{"formula": "monoclinic Am₅CmN₆", "sg": "C2/m, no. 12", "xc": "DFT (r2SCAN)", "spin-orbit-corrected formation energy per atom [eV per atom]": -1.441, "DOS at the Fermi level (SOC included) [per eV per atom]": 1.14}